Calculated properties

YVF5 [C2/c] / r2SCAN+U / net moment per formula unit 0.00 μB
Ba2PdH [No. 166] / DFT (PBEsol) / net moment per formula unit 0.00 μB
La2MnIn8 [No. 123] / DFT (r2SCAN) / net moment per formula unit 0.00 μB
Cd2MnUO6 [No. 15] / PBE+U / net moment per formula unit 0.00 μB
Mo2MnCo2Ga [No. 166] / DFT (r2SCAN) / net moment per formula unit 4.85 μB
CoCu2 [No. 164] / DFT (PBE) / net moment per formula unit 1.49 μB
CaCrMnP2 [I-4m2] / hybrid DFT (HSE06) (remark: doubtful: it relaxed to a cell whose proportions differ from the given one's by over 8%; other calculations of this phase find no net moment) / net moment per formula unit 6.06 μB
Bi2RuAlO6 [No. 123] / DFT (r2SCAN) (remark: another spin order may be lower) / net moment per formula unit 1.27 μB
Sc2Fe3Be [No. 194] / DFT (r2SCAN) / net moment per formula unit 0.00 μB
FePb2TaO6 [No. 225] / DFT (PBE) (remark: not the ground state) / net moment per formula unit 5.00 μB
RuSeS [No. 198] / r2SCAN+rVV10 / net moment per formula unit 0.00 μB
RaY2F8 [No. 12] / DFT (r2SCAN) / net moment per formula unit 0.00 μB
orthorhombic lanthanum ferrite [No. 62] / DFT (r2SCAN) / net moment per formula unit 0.00 μB
LiVNbO4 [No. 95] / DFT (r2SCAN) / net moment per formula unit 0.00 μB
Na2SnSe2 [No. 164] / hybrid DFT (HSE06) / net moment per formula unit 0.00 μB
CuPaCl6 [No. 146] / DFT (r2SCAN) / net moment per formula unit 0.00 μB
Li2CdTiO4 [No. 121] / r2SCANh / net moment per formula unit 0.00 μB
CsCuF4 [No. 140] / DFT (r2SCAN) / net moment per formula unit 0.00 μB
CoGe2 [P-3m1] / DFT (PBE) / net moment per formula unit 0.40 μB
TiSn3Sb5 [No. 189] / r2SCAN+rVV10 / net moment per formula unit 0.00 μB
BaSrAsF [No. 14] / HSE06+D3 / net moment per formula unit 0.00 μB
Nb3B3C [No. 63] / DFT (r2SCAN) / net moment per formula unit 0.00 μB
Be2SnGeP4 [No. 82] / hybrid DFT (HSE06) / net moment per formula unit 0.00 μB
Ni2ZrAl [Fm-3m] / BLYP / net moment per formula unit 0.00 μB
FeSi [P21/c] / PBEsol+SOC (remark: other calculations of this phase find no net moment) / net moment per formula unit 0.80 μB
Bi3Se4 [No. 166] / r2SCAN+rVV10 / net moment per formula unit 0.00 μB
SrInAlO4 [No. 11] / DFT (r2SCAN) / net moment per formula unit 0.00 μB
Rb2CuTaS4 [No. 70] / DFT (r2SCAN) / net moment per formula unit 0.00 μB
MoCoPt2 [Cmcm] / PBEsol+SOC (remark: other calculations of this phase find no net moment) / net moment per formula unit 0.98 μB
LiMgZnMn3O8 [No. 160] / DFT (PBE) (remark: another spin order may be lower) / net moment per formula unit 8.01 μB
Zr2Ti3Nb2 [No. 12] / DFT (r2SCAN) / net moment per formula unit 1.50 μB
Mg4FeRh5 [No. 123] / DFT (PBEsol) / net moment per formula unit 4.36 μB